Simulation summary

When ZnInAsTe (R3m, no. 160) is calculated with r2SCAN+rVV10 with HSE06 band edges, the p-type Fermi-level pinning energy relative to the valence band maximum is 0.06 eV and the n-type doping limit (E_CBM − EF) is -0.11 eV. When MgIn₆Ga₂ (Immm, no. 71) is calculated with r²SCAN, the resistivity–mean free path product along the worst axis is 13.5 ×10⁻¹⁶ Ω m². When CuB2O4 (I-42d) is calculated with r²SCAN, the Cu RMS displacement per axis at 298 K is 0.064 Å, the B RMS displacement per axis at 298 K is 0.058 Å and the O RMS displacement per axis at 298 K is 0.062 Å. We ran r²SCAN on ZnPtF5 (C2/c) and found that its net spin moment is 0.00 μ_B/atom. When BaAg₂SiTe₃S (Cm, no. 8) is calculated with r2SCAN+rVV10, the hole effective mass along the b axis is 0.35 m0, the hole eff. mass (17° from bc-plane normal) is 0.42 m0 and the valence-band hole effective mass at an angle of 17° to c is 0.57 m0. We ran r2SCANh on SmY3Ti4O14 (R-3m) (remark: 4f levels left out) and found that its calculated min. direct gap is 4.21 eV. We ran r2SCAN+rVV10 on Rb₄LaNp₃S₈ (R-3m, no. 166) and found that its NV (300 K) is 7.8e+19 cm^-3, its separation of the two highest valence bands in the VBM spin channel is 0.00 eV and its depth of the opposite-spin valence-band top below the VBM is 2.15 eV. We ran HSE on diffusion of arsenic-site phosphorus via arsenic vacancies in zinc-blende AlAs (F-43m, no. 216) (singly positive) (remark: The lowest form's or the saddle's largest moves, in the smaller cell and then in HSE06, add up to over 0.8 Å, so HSE06's value is less sure) and found that its energy barrier for three-dimensional migration is 2.60 eV and its highest solute-jump saddle-point energy Esp is 2.60 eV.